Simulation summary

Task: estimate the PBEsol result for indium orthovanadate-III.
Answer: cell volume (Z = 4) 326.4 Å³